{"compound": "tetragonal La2HgSb4", "space_group": "#115", "method": "DFT (r2SCAN)", "mass density [g cm⁻³]": 7.52, "formation energy with respect to competing phases [meV atom⁻¹]": 3, "E_coh per atom [eV atom⁻¹]": 3.53, "total DOS at the Fermi energy [per eV per atom]": 0.36}
{"compound": "tetragonal MnPd2F6", "space_group": "#136", "method": "DFT (r2SCAN)", "atomic volume [Å³/atom]": 13.6}
{"compound": "rhombohedral Ga2B3N4P", "space_group": "#160", "method": "r2SCAN+rVV10", "calculated band-gap energy [eV]": 0.00}
{"compound": "orthorhombic MgIn2Te3", "space_group": "#71", "method": "DFT-PBEsol", "logarithmic average phonon frequency ω_log [meV]": 9.1, "London magnetic penetration depth of the defect-free crystal [nm]": 51, "intrinsic coherence length ξ0 [nm]": 2415, "electron–phonon coupling constant times mean square phonon energy [meV²]": 54}
{"compound": "rock-salt CsCl", "experiment": "CsCl (CsCl type, Pm-3m): band gap = 8.3 eV (mostly low-temperature values)", "method": "hybrid DFT (HSE06)", "calculated band-gap energy [eV]": 6.20}
{"compound": "tetragonal LaLuV2O8", "space_group": "#119", "method": "DFT (LDA)", "polycrystalline shear wave velocity [km/s]": 2.841, "elastic Debye temperature θD [K]": 401.5}
{"compound": "orthorhombic Na3SrAu", "space_group": "#63", "method": "r2SCAN+rVV10", "mass density [g cm⁻³]": 3.40, "formation energy with respect to competing phases [meV atom⁻¹]": 29, "E_coh per atom [eV atom⁻¹]": 2.12, "total DOS at the Fermi energy [per eV per atom]": 0.46}
{"compound": "tetragonal CsInTe2", "space_group": "#140", "method": "r2SCAN+rVV10", "magnetic moment [μ_B/atom]": 0.00}